Compound & Symmetry & Case & Method & Remark & Result \\
\hline
4H-SiC & #186 & tungsten replacing carbon (WC), site 2b at 1/3 2/3 0.44 & DD-RSH-CAM & further charges may be stable & 0–0 transition energy for hole capture starting from charge state 0 1.89 eV; structural relaxation energy after a defect of charge 0 captures a hole 0.24 eV; average phonon energy ⟨ħω⟩ for hole trapping at a defect of charge 0 86 meV; lower bound to the Huang-Rhys S factor for hole capture at a centre in charge state 0 2.8; classical NMP hole-capture barrier (initial charge state 0) 2.80 eV; peak emission energy E$_{em}$ for hole capture at charge 0 (if radiative) 1.65 eV \\
MgHgZn$_2$Se$_4$ & #121 & lithium replacing mercury (LiHg) & r2SCAN+rVV10 with HSE06 band edges & further charges may be stable & zero-phonon energy for electron capture at a centre of charge 0 1.75 eV \\
Pb$_3$ZrTi$_2$O$_9$ & #8 & titanium vacancy defect (VTi), site 2a at 0.65 0 0.17 & r2SCAN with HSE06 band edges & further charges may be stable & zero-phonon energy for electron capture at a centre of charge 0 2.53 eV; Franck–Condon relaxation energy on electron trapping by the 0 charge state 1.20 eV; emission peak energy for radiative electron capture in charge state 0 1.33 eV; 300 K emission peak width (FWHM) for capture of a CBM electron by the 0 charge state 0.85 eV \\
Sr$_3$Co(CN)$_3$ & #176 & sulfur replacing nitrogen (SN) & r2SCAN with HSE06 band edges & further charges may be stable & 0–0 transition energy for hole capture starting from charge state -2 1.15 eV; structural relaxation energy after a defect of charge -2 captures a hole 0.56 eV; average phonon energy ⟨ħω⟩ for hole trapping at a defect of charge -2 65 meV; lower bound to the Huang-Rhys S factor for hole capture at a centre in charge state -2 8.6; classical NMP hole-capture barrier (initial charge state -2) 0.15 eV; peak emission energy E$_{em}$ for hole capture at charge -2 (if radiative) 0.58 eV \\